According to DFT (r2SCAN), B33 NiTi has a ΔE<sub>hull</sub> of 0.0 meV/atom, a cohesive energy of 5.07 eV atom⁻¹, an electronic density of states at the Fermi level N(E<sub>F</sub>) of 0.38 per eV per atom, a bare Sommerfeld coefficient of 1.82 mJ/(mol K²) and a volumetric mass density of 6.54 g/cm³. In experiments on NiTi (phase not stated), the density is 6.45 g/cm³ (near-equiatomic alloy).
At the r2SCAN+rVV10 level, Yb2CdSe4 (Fd-3m) shows a ΔE<sub>hull</sub> of 66 meV/atom, a cohesive energy of 3.90 eV atom⁻¹, an electronic density of states at the Fermi level N(E<sub>F</sub>) of 0.52 per eV per atom, a bare Sommerfeld coefficient of 8.54 mJ/(mol K²), a volumetric mass density of 6.64 g/cm³ and a DFT+SOC formation energy of -1.548 eV atom⁻¹. When it is measured, the density is 6.6 g/cm³ (spinel).
At the PET-OMAD-S (machine-learned potential) level, BaAs (P-6m2, hexagonal) shows a S_298.15 of 92.00 J/(mol K).
At the DFT (r2SCAN) level, LaFeSi2 (R-3m) shows a ΔE<sub>hull</sub> of 43 meV/atom, a cohesive energy of 5.02 eV atom⁻¹, an electronic density of states at the Fermi level N(E<sub>F</sub>) of 0.49 per eV per atom, a bare Sommerfeld coefficient of 4.68 mJ/(mol K²) and a volumetric mass density of 5.58 g/cm³.
According to DFT (r2SCAN), TaScPtO<sub>6</sub> (P4<sub>2</sub>nm, tetragonal) has an isochoric heat capacity C<sub>V</sub> at T = 50 K of 20.7 J/(mol K), an isochoric heat capacity C<sub>V</sub> at T = 100 K of 62.1 J/(mol K), an isochoric heat capacity C<sub>V</sub> at T = 200 K of 127.8 J/(mol K), an isochoric heat capacity C<sub>V</sub> at T = 298 K of 165.6 J/(mol K), an isochoric heat capacity C<sub>V</sub> at T = 600 K of 206.1 J/(mol K) and an isochoric heat capacity C<sub>V</sub> at T = 1000 K of 217.8 J/(mol K).
According to DFT (r2SCAN), Co<sub>5</sub>Sc<sub>3</sub>B<sub>2</sub> (P4/mbm, tetragonal) has a ΔE<sub>hull</sub> of 31 meV/atom, a cohesive energy of 5.22 eV atom⁻¹, an electronic density of states at the Fermi level N(E<sub>F</sub>) of 0.32 per eV per atom, a bare Sommerfeld coefficient of 7.4 mJ/(mol K²) and a volumetric mass density of 6.32 g/cm³.
At the PBEsol+DMFT level, PdHf<sub>2</sub> (I4/mcm, tetragonal) shows an electronic specific-heat coefficient γ of 5.091 mJ/(mol K²).
At the DFT (r2SCAN) level, HfSc<sub>2</sub>S<sub>5</sub> (Cmcm, orthorhombic) shows a S<sub>vib</sub> at 50 K of 27.2 J/(mol K), a S<sub>vib</sub> at 100 K of 76.8 J/(mol K), a S<sub>vib</sub> at 200 K of 169.6 J/(mol K), a S<sub>vib</sub> at 298 K of 238.4 J/(mol K), a S<sub>vib</sub> at 600 K of 370.4 J/(mol K) and a S<sub>vib</sub> at 1000 K of 470.4 J/(mol K).
According to r2SCAN+rVV10, La<sub>3</sub>GeTe<sub>2</sub> (Immm, orthorhombic) has a ΔE<sub>hull</sub> of 14 meV/atom, a cohesive energy of 5.27 eV atom⁻¹, an electronic density of states at the Fermi level N(E<sub>F</sub>) of 0.36 per eV per atom, a bare Sommerfeld coefficient of 5.16 mJ/(mol K²), a volumetric mass density of 6.27 g/cm³ and a DFT+SOC formation energy of -1.641 eV atom⁻¹.
According to DFT (PBEsol), RuSbS (P2<sub>1</sub>/c, monoclinic) has a lowest optical phonon frequency at Γ (imaginary shown as negative) of 105.3 cm^-1, a mean coefficient of linear thermal expansion at T = 300 K of 6.338 ×10⁻⁶ K⁻¹, a Grüneisen constant γ at 300 K of 1.406, an isobaric heat capacity at 300 K of 67.14 J/(mol K) and a S_298.15 of 76.86 J/(mol K).
At the DFT (r2SCAN) level, L12 Pd<sub>3</sub>Cr (Pm-3m, cubic) shows a ΔE<sub>hull</sub> of 0.0 meV/atom, a cohesive energy of 4.11 eV atom⁻¹, an electronic density of states at the Fermi level N(E<sub>F</sub>) of 1.35 per eV per atom, a bare Sommerfeld coefficient of 12.76 mJ/(mol K²) and a volumetric mass density of 10.46 g/cm³.
At the DFT (r2SCAN) level, Y2Ni3P4 (P-4m2) shows a ΔE<sub>hull</sub> of 2 meV/atom, a cohesive energy of 5.10 eV atom⁻¹, an electronic density of states at the Fermi level N(E<sub>F</sub>) of 0.31 per eV per atom, a bare Sommerfeld coefficient of 6.66 mJ/(mol K²) and a volumetric mass density of 5.83 g/cm³.